Simulation summary

* GaAlSbAs (11-20) surface (#160), GaAlSbAs termination above GaAlSbAs: r2SCAN+rVV10 out-of-plane displacement of outer antimony atoms (positive away from the slab centre) 0.46 Å, out-of-plane displacement of outer aluminum atoms (positive away from the slab centre) -0.40 Å, out-of-plane displacement of outer arsenic atoms (positive away from the slab centre) -0.01 Å, out-of-plane displacement of outer gallium atoms (positive away from the slab centre) -0.61 Å
* ZrFeSb (11-20) surface (#186), 10.8 Å thin film: PBEsol+DMFT largest persistent d-electron local moment in the paramagnet 2.501 Bohr magnetons, maximum equal-time d-shell moment 2.690 Bohr magnetons
* CaMgCd4 (#12): DFT-r2SCAN absolute value of the nuclear quadrupole coupling constant of magnesium 2.11 MHz, highest pure quadrupole resonance frequency of magnesium 0.633 MHz
* tarbuttite (zinc hydroxyphosphate): DFT-r2SCAN ε∞ (r2SCAN) 2.91
* Cs4AgBr3 (#65): r2SCAN+rVV10 conduction-band density-of-states effective mass 1.2 mₑ, 300 K effective density of conduction-band states NC 3.2e+19 cm⁻³, splitting between the lowest and second-lowest conduction bands 0.41 eV, effective mass of a hole (m*h) 3.4 mₑ, mdh* 5.8 mₑ, effective density of states at the valence band edge at room temperature 3.5e+20 cm⁻³
* La3Cu2Ag4 (#12): DFT-r2SCAN Im ε_inter at ħω = 3 eV 6.6, Im ε_inter at ħω = 5 eV 4.0
* ReAlSi (#129), point defect H_{i}: DFT-r2SCAN H binding energy (one added atom) -1.60 eV, volume change on inserting one H atom 3.3 Å3, M_tot(host cell + one H atom) − M_tot(host cell) 0.00 Bohr magnetons
* BaAl2Te4 (#66): r2SCAN+rVV10 shifted to the HSE06 gap na(589 nm) 2.85, refractive index nb at 589 nm 2.65, nc(589 nm) 2.65
* BaSrZr2O6 (#44), -2% uniaxial deformation along [100]: DFT-r2SCAN CBM effective mass 0.66 mₑ
* Cs5AgO2Se (#123): DFT-HSE06 calculated smallest direct gap 2.39 eV, bandgap calculated with spin–orbit coupling (SOC) 2.34 eV
* Pt(111)/VSi2(11−21) interface: r2SCAN+rVV10 metal–substrate distance 1.87 Å
* HfZr2N4 (#63): HSE06 + SOC intrinsic thermopower at 600 K -164 μV K⁻¹, intrinsic thermopower at 900 K -111 μV K⁻¹